When Sc2CdN (Pmmn) is calculated with r²SCAN, the share of the positive part of the expansion at 300 K that modes with a negative Grüneisen parameter cancel, by r2SCAN is 0.00 % and the mean linear thermal expansion at 300 K in the full quasi-harmonic approximation by r2SCAN is 11.8 10⁻⁶/K.